Computed values

## cubic V₄GaSe₈, (0 0 1) surface plane, thickness t = 5.0 Å
PBEsol+DMFT results
Sommerfeld constant: 147.5 mJ/(mol K²)

## MoGe (space group P4/nmm)
PBEsol+DMFT results
Sommerfeld constant: 1.366 mJ/(mol K²)

## ZrTaNi₄Te₆ (space group Pm)
PBEsol+DMFT results
Sommerfeld constant: 33.11 mJ/(mol K²)

## FeSi2 (space group P4/mmm), (110) surface, 5.7 Å film
PBEsol+DMFT results
Sommerfeld constant: 9.897 mJ/(mol K²)

## Lu₂CuO₄ (space group I4/mmm)
PBEsol+DMFT results
Sommerfeld constant: 3.633 mJ/(mol K²)

## VTiSe₃Te (space group Pm)
PBEsol+DMFT results
Sommerfeld constant: 26.172 mJ/(mol K²)

## MoSe₂F (space group R-3m)
PBEsol+DMFT results
remark: doubtful: the cell's symmetry or starting geometry may have kept it from a lower structure
Sommerfeld constant: 5.972 mJ/(mol K²)

## Ru2Ir (space group P63/mmc)
PBEsol+DMFT results
Sommerfeld constant: 6.516 mJ/(mol K²)

## HfNiGe2 (space group P21/m)
PBEsol+DMFT results
Sommerfeld constant: 2.916 mJ/(mol K²)

## Ti₆CrNi₅ (space group Cmmm)
PBEsol+DMFT results
Sommerfeld constant: 41.04 mJ/(mol K²)

## Co₃CuN (space group Pm-3m)
PBEsol+DMFT results
Sommerfeld constant: 112.00 mJ/(mol K²)

## LaNi₂SbN (space group Cmcm)
PBEsol+DMFT results
Sommerfeld constant: 10.245 mJ/(mol K²)

## CaRhSb2 (space group R3m)
PBEsol+DMFT results
Sommerfeld constant: 3.796 mJ/(mol K²)

## WMoPtAl₉ (space group P312)
PBEsol+DMFT results
Sommerfeld constant: 12.06 mJ/(mol K²)

## HfTiZr2Co2Si4 (space group C222)
PBEsol+DMFT results
Sommerfeld constant: 46.54 mJ/(mol K²)

## YNi₄Si₆ (space group I-42m)
PBEsol+DMFT results
Sommerfeld constant: 9.87 mJ/(mol K²)

## Co₃Ni₂ (space group R-3m), (0001) surface plane, thickness t = 10.0 Å
PBEsol+DMFT results
Sommerfeld constant: 64.65 mJ/(mol K²)

## Cr₄ZnC₂P (space group P-6m2)
PBEsol+DMFT results
Sommerfeld constant: 17.664 mJ/(mol K²)

## Y₂RuCo (space group Fm-3m)
PBEsol+DMFT results
Sommerfeld constant: 7.380 mJ/(mol K²)

## HfMoVTe₆ (space group P3m1)
PBEsol+DMFT results
Sommerfeld constant: 23.346 mJ/(mol K²)

## HfTi₂N (space group Cmmm)
PBEsol+DMFT results
Sommerfeld constant: 3.880 mJ/(mol K²)

## NiPt₄Ag₃ (space group P3m1)
PBEsol+DMFT results
Sommerfeld constant: 36.592 mJ/(mol K²)

## Co₂Ni₂Cu₃ (space group Imm2), under 16 GPa pressure
PBEsol+DMFT results
Sommerfeld constant: 99.89 mJ/(mol K²)

## CoNiPt2 (space group Pmmm), Pmmm order with 17% unlike pairs
PBEsol+DMFT results
Sommerfeld constant: 48.92 mJ/(mol K²)